First-principles data

compound & symmetry & lab value & method & remark & net magnetization [μ_B/atom] \\
\hline
EuCo2Ga3 & Cmcm & - & r2SCAN & - & 0.0 \\
RbFe2Se3 & Cmcm & - & r²SCAN+rVV10 & - & 0.0 \\
Ce6Pd13Cd4 & Im-3m & - & r2SCAN & - & 0.0 \\
PrOs2Si2 & I4/mmm & - & r2SCAN & 4f moments left out & 0.0 \\
bismuthinite (Bi2S3) & Pnma & - & r²SCAN+rVV10 & - & 0.0 \\
CoPd & Pnma & CoPd (phase not stated): saturation moment per atom 1.16 μB & r²SCAN+rVV10 & - & 1.2 \\
K2MnSe2 & Ibam & - & r²SCAN+rVV10 & - & 0.0 \\
Tc2Fe3Ga3 & Immm & - & r2SCAN & - & 0.0 \\